DFT results

Sn4Pt4Pd3Ni [Cm]; PET-OMat-S (machine-learned potential); volume of the conventional unit cell: 420.5 Å³; number of formula units Z: 2